{"formula": "cubic C", "sg": "Fd-3m, no. 227", "case": "C(i) center", "xc": "r2SCAN with HSE06 band edges", "unpaired electron count at charge +1": 1, "unpaired electron count at charge 0": 0.00, "unpaired electron count at charge -1": 1, "unpaired electron count at charge -2": 0.00}